Calculations on Cu₂ZnGeS₄ (CZGS) in Ama2, No. 40 with PBEsol yield a unit cell volume (Z = 4) of 589.8 Å³ and a volume per atom of 18.43 Å³.

Calculations on MgSc₂O₄ in I4/mmm, No. 139 with r2SCAN+rVV10 yield a unit cell volume of 149.7 Å³ and a number of atoms in the cell of 14.

Calculations on CaAuAgSiGe in C222₁, No. 20 with PBEsol yield a unit cell volume (Z = 4) of 382.9 Å³ and a volume per atom of 19.15 Å³.

Calculations on LaAlF₆ in Fm3̄m, No. 225 with PBEsol yield a unit cell volume of 561.7 Å³ and a number of formula units Z of 4.

Calculations on SiC (carborundum) in Cm, No. 8 with MEAM (force field) yield a unit cell volume of 247.0 Å³, a number of formula units Z of 12 and a volume per atom of 10.29 Å³.

Calculations on Ga5NSb4 in Imm2 with PET-OMat-S (machine-learned potential) yield a unit cell volume (Z = 2) of 509.4 Å³ and a volume per atom of 25.47 Å³.

With r2SCAN+rVV10, we obtain for MnPt₃O₈ in R3̄m, No. 166 a unit cell volume (hexagonal axes) of 414.6 Å³, a number of formula units Z of 3 and a volume per atom of 11.52 Å³.

Calculations on In₂BiSbSe₄ in P2/m, No. 10 with r2SCAN+SOC yield a unit cell volume of 218.4 Å³ and a number of atoms in the cell of 8.

With r²SCAN, we obtain for Sc6AsN5 in P31m a unit cell volume of 189.8 Å³, a number of formula units Z of 1 and a volume per atom of 15.82 Å³.

Calculations on ScZrPt in Fddd, No. 70 with PBE yield a unit cell volume (48 atoms) of 987.4 Å³.

Calculations on MgFe₂O₃ in C2/m, No. 12 with r²SCAN (remark: not the ground state) yield a unit cell volume of 116.1 Å³ and a number of formula units Z of 2.

With r2SCAN+D3(BJ), we obtain for MgAl2Se4 in P-42m a unit cell volume of 173.1 Å³, a number of atoms in the cell of 7 and a volume per atom of 24.73 Å³.